Computed values

compound & space group & case & expt. & functional & remark & result \\
\hline
Sc3CuZn2 & P4/mmm & - & - & r2SCAN & - & mean Bader basin volume (Sc) 12.0 Å³; mean Bader basin volume (Cu) 23.3 Å³; mean Bader basin volume (Zn) 24.2 Å³ \\
ZrTi3O8 & P2/c & - & - & HSE06 & without LO-TO splitting & top optical phonon 847 cm⁻¹ \\
V$_{3}$MoRu$_{2}$ & P4/mmm & - & - & r2SCAN & - & field gradient Vzz (Mo) 6.58 ×10²¹ V/m²; field gradient's asymmetry (Mo) 0.00; quadrupole coupling size (Mo) 3.50 MHz; highest NQR line (Mo) 1.05 MHz; field gradient Vzz (Ru) -2.86 ×10²¹ V/m²; field gradient's asymmetry (Ru) 0.00 \\
Pt(001) on Zr-ended CaZrO3(010) (orthorhombic perovskite structure) & - & - & - & r2SCAN+rVV10 & - & spacing 2.07 Å \\
MgZn3S4 & P-43m & Mg vacancy, in the growth that favours it most & - & r2SCAN with HSE06 band edges & further charges may be stable & formation energy with Fermi level in mid gap 1.45 eV \\
rhombohedral C60 polymer (carbon) & - & substitutional Mo dopant & - & r2SCAN+rVV10, against HSE06's band edges & - & defect's donor level, below the conduction-band bottom 0.89 eV; defect's deepest level, from the nearer band edge 0.42 eV \\
RbTmO$_{2}$ & R$\bar{3}$m & substitutional Zr impurity at the Tm site & - & r2SCAN with HSE06 band edges & further charges may be stable & unpaired electrons outside 4f shells (charge +1) 0.00; unpaired electrons outside 4f shells (charge 0) 1 \\
NaCrVSe4 & Pm & - & - & r2SCAN & - & mean Bader charge (Na) 0.86 e; mean Bader charge (Cr) 1.24 e; mean Bader charge (V) 1.45 e; mean Bader charge (Se) -0.89 e \\
C$_{14}$H$_{10}$ClN$_{3}$S & P$\bar{1}$ & - & - & r2SCAN+rVV10 & - & elastic constant (C44) 4.5 GPa; elastic constant (C55) 6.1 GPa; elastic constant (C66) 6.1 GPa; elastic constant (C14) 1.4 GPa; elastic constant (C15) -1.6 GPa; elastic constant (C16) -1.4 GPa \\
Cu2InGaTe4 & I-4 & at 8 GPa & - & PBEsol & - & lowest optical phonon at the zone centre (negative if imaginary) 30.93 cm⁻¹ \\
ZnSnSb2 & I-42d & (101) surface & - & r2SCAN+rVV10 & may be polar & surface energy 0.72 J/m² \\
Ba2SSe & R-3m & - & - & N12-SX & - & calculated smallest direct gap 3.226 eV \\
Sn2TiO4 & P42/mbc & - & - & LDA & doubtful: it includes the strain energy of another functional's geometry & energy of formation -2.37 eV per atom \\
stibiopalladinite (Pd$_{5}$Sb$_{2}$) & - & - & - & r2SCAN & - & energy of formation -0.45 eV per atom \\
barium titanium oxide (BaTiO$_{3}$) & Pm$\bar{3}$m & at the lattice parameters of BaTaO$_{3}$ & unstrained BaTiO3 (Pm-3m): band gap 3.41 eV (thermal gap from high-temperature equilibrium conductivity (above 600 C), conductivity minimum vs PO2) & revTPSS & - & calculated band gap 1.73 eV \\
Ti$_{2}$IrO$_{6}$ & Pmma & - & - & r2SCAN & the magnetic order is undecided & net moment 0.04 μB per atom \\